Computed values

PBE+D3(BJ) gives NbWS4 in P-6m2, no. 187 a conventional cell volume of 108.0 Å³ and a number of formula units Z of 1.
r2SCAN predicts that GdGaAl22Ge6O48 in P1, no. 1 has a conventional cell volume (Z = 1) of 780.8 Å³ and a volume per atom of 10.01 Å³.